DFT results

Task: estimate the r2SCAN result for MgHfPdIn (F4̄3m, No. 216).
Answer: states at the Fermi level 0.38 per eV per atom